First-principles data

Y3Ru2Ge4 (C2/m) was studied in PET-MAD-S 1.6 (machine-learned potential), where its volume of the unit cell (Z = 2) equals 356.4 Å³ and its volume per atom equals 19.80 Å³. Sc3Zr3NiTe2 (P-62m, No. 189) was studied in r2SCAN, where its volume of the unit cell (9 atoms) equals 194.7 Å³. scandium(II) oxide (P6_3/mmc, No. 194) was studied in r2SCAN, where its unit-cell volume (Z = 2) equals 44.23 Å³. Ni4GeSi3 (R3, No. 146) was studied in PBEsol, where its conventional cell volume (hexagonal axes) equals 277.4 Å³ and its number of formula units Z equals 3. ZnOsPd6 (P4/mmm, No. 123) was studied in r2SCAN, where its cell volume equals 117.0 Å³, its number of atoms in the cell equals 8 and its volume per atom equals 14.62 Å³. Sr3B2S6 (C2/c, No. 15) was studied in r2SCAN+rVV10, where its unit cell volume (Z = 4) equals 1012 Å³. strontium dibromide (R-3m, No. 166) was studied in r2SCAN+rVV10, where its unit cell volume (hexagonal axes) equals 653.2 Å³, its number of formula units Z equals 6 and its volume per atom equals 36.29 Å³. KMo2Se2 (P-6m2, No. 187) was studied in r2SCAN, where its conventional cell volume (Z = 3) equals 408.9 Å³ and its volume per atom equals 27.26 Å³.